Task: estimate the r²SCAN result for tetragonal CoNiZn$_6$ [I4/mmm].
Answer: mean Bader basin volume (Co) 12.4 Å³, mean Bader basin volume (Ni) 12.7 Å³ and mean Bader basin volume (Zn) 13.0 Å³

Task: estimate the r²SCAN result for a (106)-oriented surface of tetragonal NiPd$_5$ [P4/mmm].
Answer: surface energy 1.56 J/m²

Q: What does r²SCAN give for trigonal Cr$_4$Mo$_2$V$_3$ [P$\bar{3}$m1] (5 GPa)?
A: The density of states within about 0.2 eV of the Fermi level is 0.523 states/eV per atom.

Q: What does r²SCAN+rVV10 give for monoclinic MnTe$_3$Zr [P2$_1$/m]?
A: The bulk over shear modulus is 2.04, the longitudinal sound speed is 3.81 km/s, the transverse sound speed is 2.07 km/s, the mean sound speed is 2.31 km/s, the Debye temperature is 230 K and the minimum lattice thermal conductivity is 0.50 W/(m K).

Task: estimate the HSE06 + spin-orbit coupling result for a GaP/GaAs$_{0.125}$P$_{0.75}$Sb$_{0.125}$ heterostructure, pseudomorphic on GaP(001).
Answer: electron barrier from the first layer into the second -0.107 eV, hole barrier from the first layer into the second -0.549 eV, calculated first layer's gap 2.218 eV and calculated second layer's gap 1.562 eV

Q: What does r²SCAN+rVV10 shifted to the HSE06 gap give for tetragonal Rb$_2$SnTe$_4$Zn [I$\bar{4}$2m]?
A: The refractive index at long wavelengths is 2.61, the electronic permittivity is 6.84, the refractive index at 589 nm is 3.09, the birefringence at long wavelengths is 0.341, the birefringence at 589 nm is 0.471 and the onset of direct absorption at 1 per μm is 2.24 eV.

Task: estimate the PET-OMat-S (machine-learned potential) result for rhombohedral AgCo$_2$RhSc$_4$ [R$\bar{3}$m].
Answer: volume 17.0 Å³ per atom

Task: estimate the r²SCAN result for orthorhombic Er$_4$IrNi$_3$ [Pmm2].
Answer: density 11.03 g/cm³, energy above competing phases 29 meV/atom and states at Fermi level 0.62 per eV per atom

Task: estimate the r²SCAN+rVV10 result for monoclinic Bi$_3$Cl$_5$O$_{10}$Te$_4$ [C2/m].
Answer: energy above hull 10 meV/atom, cohesive energy 3.64 eV/atom, density 6.03 g/cm³ and formation energy with spin-orbit coupling -1.168 eV/atom

Q: What does r²SCAN+U+rVV10 give for trigonal Cl$_7$TeV$_3$ [P3m1]?
A: The exfoliation energy is 11.4 meV/Å², the exfoliation energy is 45 meV/atom and the exfoliation energy from a better stacking is 11.9 meV/Å².

Task: estimate the r²SCAN result for CaAlBSnO6 [R3].
Answer: calculated smallest direct gap 3.678 eV

Task: estimate the r²SCAN result for monoclinic Ag$_7$Pt$_4$ [Cm].
Answer: resistivity times mean free path along worst axis 23.1 ×10⁻¹⁶ Ω m²

Task: estimate the r²SCAN+rVV10 result for rhombohedral AgBa$_8$Pd$_3$ [R$\bar{3}$m].
Answer: plasma frequency 2.23 eV, rms Fermi velocity 3.80 ×10⁵ m/s, resistivity times mean free path 40.1 ×10⁻¹⁶ Ω m², lowest plasma frequency 2.19 eV, highest plasma frequency 2.25 eV and resistivity times mean free path along best axis 39.5 ×10⁻¹⁶ Ω m²

Task: estimate the PBEsol result for orthorhombic GeO$_8$SiSr$_4$ [F222].
Answer: bulk modulus 88 GPa

Task: estimate the r²SCAN+rVV10 result for orthorhombic AsFrLi$_2$ [Pmmn].
Answer: energy above hull 0.0 meV/atom, density 4.77 g/cm³ and formation energy with spin-orbit coupling -0.695 eV/atom

Task: estimate the r²SCAN result for orthorhombic B$_5$Fe$_{12}$Si [Immm].
Answer: plasma frequency 3.32 eV, rms Fermi velocity 2.58 ×10⁵ m/s, resistivity times mean free path 14.2 ×10⁻¹⁶ Ω m², lowest plasma frequency 3.04 eV, highest plasma frequency 3.49 eV and resistivity times mean free path along best axis 12.5 ×10⁻¹⁶ Ω m²

Task: estimate the r²SCAN+rVV10 with HSE06 band edges result for a Sb interstitial in trigonal Mg$_2$Sb$_2$Sr [P$\bar{3}$m1] (remark: further charges may be stable).
Answer: unpaired electrons (charge +3) 0.00, unpaired electrons (charge +2) 1 and unpaired electrons (charge -1) 0.00

Q: What does r²SCAN with HSE06 band edges give for P on Si's site in K2ZrSi3O9 [P63/m] (in the growth that favours it most) (remark: further charges may be stable)?
A: The formation energy with Fermi level in mid gap is -0.20 eV.

Task: estimate the HSE06 result for an O vacancy in monoclinic BLaO$_3$ (at (0.83, 0.25, 0.88) on a 2e lattice site).
Answer: transition level above valence band (+2/0) 3.76 eV, transition level below conduction band (+2/0) 2.49 eV, transition level above valence band (0/-1) 5.39 eV, transition level below conduction band (0/-1) 0.86 eV, transition level above valence band (-1/-2) 5.66 eV and transition level below conduction band (-1/-2) 0.59 eV

Q: What does Boltzmann equation in the hybrid HSE06 give for pyrochlore Hf$_2$La$_2$O$_7$ [Fd$\bar{3}$m]?
A: The share of the lattice thermal conductivity that is tunnelling between modes at 300 K by the Boltzmann equation in HSE06 is 23.89 %, the ratio of the best direction's lattice thermal conductivity to the worst's at 300 K by the Boltzmann equation in HSE06 is 1.00, the lattice thermal conductivity in its worst direction at 300 K by the Boltzmann equation in HSE06 is 2.43 W/(m K), the mean width of the phonons, as a share of their frequency, at 300 K by the Boltzmann equation in HSE06 is 5.00 %, the mean lattice thermal conductivity at 300 K by the Boltzmann equation in HSE06 is 2.43 W/(m K) and the mean lattice thermal conductivity in HSE06 at 300 K in grains of 20 nm is 1.47 W/(m K).

Task: estimate the HSE06 + spin-orbit coupling result for free carriers (electrons) in triclinic H$_5$Na$_3$O$_{16}$Se$_4$ [P$\bar{1}$].
Answer: Seebeck coefficient at 600 K (doping 1e+18 per cm³) -518 μV/K, Seebeck coefficient at 600 K (doping 1e+19 per cm³) -322 μV/K and Seebeck coefficient at 600 K (doping 1e+20 per cm³) -143 μV/K

Task: estimate the r²SCAN result for a (001)-oriented surface of orthorhombic O$_6$P$_2$Pd [Pmna] (outermost layer half a layer of O, subsurface 2 O and PdP$_2$, from the bulk band edges).
Answer: surface electron affinity 6.05 eV

Task: estimate the r²SCAN result for orthorhombic GeMg$_2$N$_4$Si [Pmn2$_1$].
Answer: largest longitudinal e 1.30 C/m², largest longitudinal d 5.7 pC/N, largest shear d 7.9 pC/N, size of hydrostatic d 0.4 pC/N, largest longitudinal g 62.5 mV m/N and largest thickness coupling k2 6.1 %

Task: estimate the r²SCAN result for trigonal BBaO$_5$P [P3$_1$21] (for T = 600 K).
Answer: cubic forces at classical thermal displacements percent of harmonic 18, four phonon percent of heat carrying phonons scattering 24 and tunnelling percent of conductivity 36

Task: estimate the r²SCAN result for tetragonal LaNi$_2$SbSn [P4/nmm].
Answer: resistivity times mean free path along worst axis 20.9 ×10⁻¹⁶ Ω m²

Task: estimate the r²SCAN+rVV10 result for rhombohedral Ag$_2$Bi$_4$Se$_7$ [R$\bar{3}$m].
Answer: bulk modulus 43 GPa

Q: What does r²SCAN give for Sc5Th2Zr3C4N6 [Cm]?
A: The formation energy is -1.50 eV per atom.

Q: What does HSE06+BSE give for rhombohedral BiMg$_2$O$_6$Sb [R$\bar{3}$]?
A: The refractive index at 589 nm with excitons is 2.212.

Q: What does r²SCAN give for trigonal CTaW [P3m1]?
A: The density is 15.93 g/cm³, the energy above competing phases is 98 meV/atom, the cohesive energy is 8.21 eV/atom and the states at Fermi level is 0.32 per eV per atom.

Q: What does r²SCAN+U+rVV10 give for triclinic C$_2$H$_{14}$F$_2$Fe$_2$N$_2$O$_{10}$S$_2$ [P$\bar{1}$]?
A: The bulk modulus is 40 GPa.

Task: estimate the LAK result for orthorhombic GeHfO$_4$ [Pmmn] (remark: doubtful: it includes the strain energy of another functional's geometry).
Answer: formation energy -2.65 eV per atom

Q: What does r²SCAN+D3(BJ) give for monoclinic ordered ZrSe$_{1.75}$S$_{0.25}$ [Cm]?
A: The density is 5.138 g/cm³, the mean distance to the nearest neighbour is 2.656 Å, the lattice constant a is 25.72 Å, the lattice constant b is 3.778 Å, the lattice constant c is 6.530 Å and the β of the conventional cell is 104.7 °.